First-principles data

[DFT (r2SCAN)] orthorhombic Mo1 Ta1 Ti1 (Cmcm): elastic stiffness constant C11 = 307 GPa, elastic stiffness constant C12 = 119 GPa, elastic stiffness constant C13 = 127 GPa, elastic stiffness constant C22 = 260 GPa, elastic stiffness constant C23 = 160 GPa, elastic stiffness constant C33 = 268 GPa
[r2SCAN+rVV10] rhombohedral ordered Ba₂NI₀.₂Cl₀.₈ (R-3m): average electron effective mass = 0.75 m_0
[r2SCAN with spin–orbit coupling] orthorhombic Br1 H2 Rb1 S1 (Pmma): valence-band spin splitting = 0.00 meV, k-linear spin-splitting coefficient of the valence band = 0.00 eV Å, spin splitting ΔCB = 0.00 meV, k-linear conduction-band spin-splitting coefficient = 0.00 eV Å
[DFT (r2SCAN)] tetragonal Ag1 C1 Ti1 Zr2 (P4/mmm): interband ε2 averaged over 800–2500 nm = 20
[DFT (PBEsol)] rhombohedral Al2 Ca1 O6 Ti1 (R-3): incompressibility = 128 GPa
[hybrid DFT (HSE06)] monoclinic ordered Si₀.₅Ge₂.₅N₄ (Pm), [001], [010] shear strain component = +5.4%: calculated Eg^dir = 4.204 eV, ΔE vs. the undeformed cell = 8.726 meV/atom, shear stress τ = 4.336 GPa
[r2SCAN shifted to the HSE06 gap] trigonal F6 Na2 Os1 (P-31m): calculated excess of the optical onset over the energy gap = 1.56 eV, energy at which direct absorption first reaches 10 per micrometre = 6.85 eV, direct-transition absorption coefficient α(589 nm) = 0.00 per μm, ideal solar cell efficiency for a 0.5 μm thick absorber with direct absorption only = 1.4 %
[r2SCAN+rVV10] VWSe2S2 (P-6m2): shear elastic modulus = 32.6 GPa, Young's modulus of elasticity = 80.8 GPa, Poisson's ratio ν = 0.24, crystallographic density Dx = 6.58 g/cc, bulk modulus (K) = 38.2 GPa, AU = 5.5
[DFT (r2SCAN)] SrRu2As2 (I4/mmm): Drude plasma frequency = 3.44 eV, root-mean-square Fermi velocity = 5.27 ×10⁵ m/s, resistivity–mean free path product (ρλ) = 23.0 ×10⁻¹⁶ Ω m², smallest principal plasma frequency = 3.29 eV, largest principal value of ωp = 3.52 eV, ρ × λ (best axis) = 22.6 ×10⁻¹⁶ Ω m²
[DFT (r2SCAN)] orthorhombic ordered Ba₀.₅Sr₀.₅PdAl₂ (Amm2): elastic stiffness constant C11 = 108 GPa, elastic stiffness constant C12 = 46.3 GPa, elastic stiffness constant C13 = 32.2 GPa, elastic stiffness constant C22 = 130 GPa, elastic stiffness constant C23 = 27.5 GPa, elastic stiffness constant C33 = 71.3 GPa
[r2SCAN shifted to the HSE06 gap] cubic Cr2 Mn1 S2 Se2 (F-43m): n(0) = 2.87, optical permittivity ε_opt = 8.23, index of refraction at 589 nm = 3.50, energy at which direct absorption first reaches 1 per micrometre = 2.03 eV, calculated excess of the optical onset over the energy gap = 0.54 eV, energy at which direct absorption first reaches 10 per micrometre = 2.33 eV
[r2SCAN+U] monoclinic Co1 O4 Sr2 Zn1 (P2₁/m): V/N = 14 Å³/atom
[DFT (r2SCAN)] D019 Mn₃Sn: root-mean-square displacement of Mn along one axis at 298 K = 0.088 Å, root-mean-square displacement of Sn along one axis at 298 K = 0.078 Å
[DFT (r2SCAN)] hexagonal Ca1 Cu2 (P6/mmm): unscreened Drude plasma energy = 6.14 eV, minimum Drude plasma frequency over polarization directions = 5.06 eV, lowest plasmon excitation energy = 7.61 eV, LSPR quality factor −ε′/ε″ (λ = 633 nm) = 0.67, total solar absorptance of an opaque surface = 33 %, luminous transmittance of a 10 nm thick film = 39 %
[DFT (r2SCAN)] monoclinic Se1 Ti2 (C2/m): shear elastic modulus = 48.1 GPa, Young's modulus of elasticity = 121 GPa, Poisson's ratio ν = 0.25, crystallographic density Dx = 5.28 g/cc, bulk modulus (K) = 81.0 GPa, AU = 0.32
[DFT (PBEsol)] orthorhombic ordered Nb₀.₅Ta₀.₅Mo₂ (Cmmm), [100], [001] shear strain component = +1.5% (remark: without LO-TO splitting): highest phonon wavenumber at q = 0 (without LO–TO splitting) = 271 1/cm
[r2SCAN+rVV10] orthorhombic C₇H₄Cu₂N₆ (P2₁2₁2₁): average electron effective mass = 24.00 m_0
[r2SCAN+rVV10] monoclinic C₆H₂₂N₂O₆P₂ (P2₁/c): formation enthalpy = -0.7 eV atom⁻¹
[DFT (PBEsol)] AgIn2PSe2 (I-4m2): softest optical mode frequency at q = 0 (negative if unstable) = 30.97 1/cm, κl,avg (300 K) = 1.956 W/m-K, lattice contribution to the thermal conductivity normal to the c axis at 300 K = 2.371 W/m-K, mean κ_lat of the monoisotopic crystal at T = 300 K = 1.964 W/m-K
[hybrid DFT (HSE06)] tetragonal Ga1 K1 Po2 (I4/mcm), (101)-oriented surface, 8.2 Å thick layer: calculated Eg^dir = 1.899 eV
[DFT (r2SCAN)] Ti2Ga3Al3 (Pmmm): Ti 3d PDOS at EF (states/eV/Ti atom) = 1.27, Ga 4s PDOS at EF (states/eV/Ga atom) = 0.072, Ga 4p PDOS at EF (states/eV/Ga atom) = 0.22, Al 3p PDOS at EF (states/eV/Al atom) = 0.16
[HSE12s] triclinic Br4 S1 W1 (P-1): threshold energy for strong absorption (10 per micrometer) = 2.324 eV, R at 589 nm = 25.62 %, index of refraction at 589 nm = 3.049, imaginary refractive index (589 nm) = 0.037, index of refraction at 193 nm = 1.790, imaginary refractive index (193 nm) = 0.803
[DFT (r2SCAN)] rhombohedral ordered Hf₀.₇₅Zr₂.₂₅O (R32): width of the photon-energy interval showing hyperbolic behaviour = 0.00 eV, CIE 1976 a,b chroma = 1, CIELAB lightness = 77, a* value = 1, b* component in CIE L*a*b* color space = -1, lowest plasma energy ħω_p over all polarisations = 1.35 eV
[DFT (r2SCAN)] hexagonal Cu1 Ge3 Ni5 (P6₃/mcm): hyperbolic bandwidth = 0.00 eV, interband ε2 averaged over 800–2500 nm = 27
[DFT (r2SCAN)] rhombohedral F6 Rh1 Y1 (R-3): V/N = 15 Å³/atom
[r2SCAN+rVV10 with HSE06 band edges] Cu₂CdGeSe₄(001) [I-42m] deposited on Ga₂AsP(100) [P-4m2] [zincblende (110)]: valence-band edge of Cu₂CdGeSe₄ above that of Ga₂AsP = 0.43 eV, conduction-band edge of Cu₂CdGeSe₄ above that of Ga₂AsP = -0.50 eV
[DFT (r2SCAN)] hexagonal Co4 In1 Sc1 (P6₃mc): Sc 3d PDOS at EF (states/eV/Sc atom) = 0.45, Co 3d PDOS at EF (states/eV/Co atom) = 1.13, In 5s PDOS at EF (states/eV/In atom) = 0.022, In 5p PDOS at EF (states/eV/In atom) = 0.50
[r2SCAN+rVV10] Rh(NH3)3Cl3 (P21/m): energy above the ground-state hull = 0.0 meV/atom, cohesive energy = 3.49 eV atom⁻¹, crystallographic density Dx = 2.53 g/cc
[r2SCAN+rVV10] CsRb2LuTe3 (C2/m): first-neighbor distance r(Lu–Te) = 2.82 Å, first-neighbor distance r(Rb–Te) = 3.50 Å, first-neighbor distance r(Cs–Te) = 3.72 Å
[DFT (r2SCAN)] Cu2BeGeS4 (I-42m), neutral Cu vacancy, Cu-rich: unrelaxed defect formation energy = 0.67 eV
[DFT (r2SCAN)] tetragonal Ga12 Sc1 Y3 (P4/mmm): imaginary dielectric function ε2 (interband only) at 0.5 eV = 60, imaginary dielectric function ε2 (interband only) at 0.75 eV = 23, imaginary dielectric function ε2 (interband only) at 1 eV = 19, imaginary dielectric function ε2 (interband only) at 1.25 eV = 36, imaginary dielectric function ε2 (interband only) at 1.5 eV = 43, imaginary dielectric function ε2 (interband only) at 2 eV = 34
[rVV10] V2WMoTe8 (P3m1), neutral V vacancy (site 1 of 2), 48-atom cell, from the pure elements (remark: doubtful): E_form = 2.0 eV